Simulation summary

crystal	symmetry	method	computed E_g^dir [eV]
Ca2AuSb	Fm-3m	r²SCAN	0.51